First-principles data

DFT-PBEsol gives cubic LiMg2Pt (Fm-3m, cubic) a volume per atom of 16.1 Å³/atom.
DFT-PBE predicts that PtB (P-3m1) has a formation enthalpy of -0.18 eV atom⁻¹.
HSE06 defect energies in mass-action equilibrium gives CuScO2 grown at 475 °C (anion share 0.55, Cu share 1) with Mg at a doping level of 10^17.5 cm⁻³ a chemical-potential supersaturation of -0.184 eV.
DFT-r2SCAN predicts that hexagonal Ni3InGa2 (P6/mmm, hexagonal) has a r2SCAN electron-phonon resistivity at room temperature in the lowest-resistivity direction of 3.78 μΩ-cm, a ρ_max/ρ_min over crystal directions in r2SCAN of 7.32, a ρph(77 K) from Ziman's formula with r2SCAN of 1.42 μΩ-cm, a temperature coefficient of the phonon-limited resistivity at room temperature in r2SCAN of 0.36 % per K, a Drude relaxation time at room temperature of 18.1 fs and a ħω_p (r²SCAN) of 5.51 eV.
DFT (LDA) gives monoclinic Mg3SnO4 (Cm, monoclinic) (same cell size and shape as Mg3ZnO4) an effective mass of electrons of 1.31 m₀.
DFT-r2SCAN gives epsilon-Ti2N ((001) in-plane biaxial strain of +3.6%) a theoretical band gap Eg of 0.00 eV.
DFT-PBE gives cubic RbTaO3 a bulk modulus of 184 GPa.
DFT-r2SCAN gives orthorhombic KLiZn(N3)4 (I222, orthorhombic) a volume per atom of 18.2 Å³/atom.
r2SCAN+U predicts that tetragonal K2Ti3F12 (I4mm, tetragonal) has a total magnetic moment per atom of 0.00 μB per atom.
DFT-r2SCAN predicts that Chevrel-phase PbMo6S8 has a calculated density of 5.99 g/cm³, an energy relative to competing phases of -14 meV/atom, a crystal binding energy relative to isolated atoms of 4.81 eV atom⁻¹ and a D(EF) of 0.54 per eV per atom. As measured, PbMo6S8 (R-3) has a density of 6.18 g/cm³ (Chevrel).
DFT-PBEsol gives tetragonal Mo2RuCu (P4mm, tetragonal) (remark: without LO-TO splitting) a highest phonon wavenumber at q = 0 (without LO–TO splitting) of 231 cm⁻¹.
r2SCAN+U gives triclinic Mn3F10 (P-1, triclinic) a volume per atom of 13.3 Å³/atom.